Calculated properties

formula; symmetry; case; theory; result
CeRuN2; P4/mmm; -; a learned potential, harmonic, on a structure that the potential relaxed and DFT didn't; "upper edge divided by lower edge of the lowest-frequency gap in the phonon spectrum computed with a machine-learning force field (1 without a gap) 1.51; MLIP zero-point energy E_ZPE 57.0 meV per atom; MLIP vibrational entropy S_vib at 298 K 96.4 J/(mol K)"
Sr3CdZn5O9; Cc; -; a learned potential, harmonic, on a structure that the potential relaxed and DFT didn't; "upper edge divided by lower edge of the lowest-frequency gap in the phonon spectrum computed with a machine-learning force field (1 without a gap) 1.05; MLIP zero-point energy E_ZPE 54.0 meV per atom; MLIP vibrational entropy S_vib at 298 K 443 J/(mol K)"
Ag1 H2 Pd2; P3m1; -; a learned potential, harmonic, on a structure that the potential relaxed and DFT didn't; "upper edge divided by lower edge of the lowest-frequency gap in the phonon spectrum computed with a machine-learning force field (1 without a gap) 3.65; MLIP zero-point energy E_ZPE 88.0 meV per atom; MLIP vibrational entropy S_vib at 298 K 127.5 J/(mol K)"
Pt3 Rb2 Se4; Fmmm; element: Rb; a learned potential, harmonic, on a structure that the potential relaxed and DFT didn't; "upper edge divided by lower edge of the lowest-frequency gap in the phonon spectrum computed with a machine-learning force field (1 without a gap) 1.26; MLIP zero-point energy E_ZPE 24.0 meV per atom; MLIP vibrational entropy S_vib at 298 K 380.7 J/(mol K); Rb-projected average phonon frequency ⟨ω⟩ (ML potential) 65 1/cm; MLIP-predicted per-axis RMS thermal displacement of Rb atoms at 298 K 0.162 Å"
K1 La1 O3 Sr1; Imm2; -; a learned potential, harmonic, on a structure that the potential relaxed and DFT didn't; "upper edge divided by lower edge of the lowest-frequency gap in the phonon spectrum computed with a machine-learning force field (1 without a gap) 1; MLIP zero-point energy E_ZPE 42.5 meV per atom; MLIP vibrational entropy S_vib at 298 K 164.4 J/(mol K)"
Ge2 Mo1 Ti2; P4/mbm; element: Ge; a learned potential, harmonic, on a structure that the potential relaxed and DFT didn't; "upper edge divided by lower edge of the lowest-frequency gap in the phonon spectrum computed with a machine-learning force field (1 without a gap) 1; MLIP zero-point energy E_ZPE 39.7 meV per atom; MLIP vibrational entropy S_vib at 298 K 136.0 J/(mol K); Ge-projected average phonon frequency ⟨ω⟩ (ML potential) 213 1/cm; MLIP-predicted per-axis RMS thermal displacement of Ge atoms at 298 K 0.062 Å"
KAuBr4; P21/c; -; a learned potential, harmonic, on a structure that the potential relaxed and DFT didn't; "upper edge divided by lower edge of the lowest-frequency gap in the phonon spectrum computed with a machine-learning force field (1 without a gap) 1.52; MLIP zero-point energy E_ZPE 20.4 meV per atom; MLIP vibrational entropy S_vib at 298 K 284.4 J/(mol K)"
As1 Be1 Ni1; F-43m; element: Be; a learned potential, harmonic, on a structure that the potential relaxed and DFT didn't; "upper edge divided by lower edge of the lowest-frequency gap in the phonon spectrum computed with a machine-learning force field (1 without a gap) 1.06; MLIP zero-point energy E_ZPE 44.0 meV per atom; MLIP vibrational entropy S_vib at 298 K 79.8 J/(mol K); Be-projected average phonon frequency ⟨ω⟩ (ML potential) 319 1/cm; MLIP-predicted per-axis RMS thermal displacement of Be atoms at 298 K 0.126 Å"
Rb2K3LaCl8; R-3m; -; PET-MAD, harmonic, on a structure that the potential relaxed and DFT didn't; "upper edge divided by lower edge of the lowest-frequency gap in the phonon spectrum computed with a machine-learning force field (1 without a gap) 1; MLIP zero-point energy E_ZPE 21.0 meV per atom; MLIP vibrational entropy S_vib at 298 K 626 J/(mol K)"
Cs2 Se1; P4/nmm; -; a learned potential, harmonic, on a structure that the potential relaxed and DFT didn't; "upper edge divided by lower edge of the lowest-frequency gap in the phonon spectrum computed with a machine-learning force field (1 without a gap) 1; MLIP zero-point energy E_ZPE 12.2 meV per atom; MLIP vibrational entropy S_vib at 298 K 171.3 J/(mol K)"
As1 Cs1 Sr1; P4/nmm; element: Sr; a learned potential, harmonic, on a structure that the potential relaxed and DFT didn't; "upper edge divided by lower edge of the lowest-frequency gap in the phonon spectrum computed with a machine-learning force field (1 without a gap) 1; MLIP zero-point energy E_ZPE 17.0 meV per atom; MLIP vibrational entropy S_vib at 298 K 149.4 J/(mol K); Sr-projected average phonon frequency ⟨ω⟩ (ML potential) 115 1/cm; MLIP-predicted per-axis RMS thermal displacement of Sr atoms at 298 K 0.126 Å"
Hf1 N3 Zr2; R-3m; -; PET-MAD, harmonic (on a structure that the potential relaxed and DFT didn't); "upper edge divided by lower edge of the lowest-frequency gap in the phonon spectrum computed with a machine-learning force field (1 without a gap) 1.66; MLIP zero-point energy E_ZPE 62.4 meV per atom; MLIP vibrational entropy S_vib at 298 K 118.8 J/(mol K); harmonic vibrational heat capacity at T = 298 K using a machine-learning force field (MLFF) 117.6 J/(mol K)"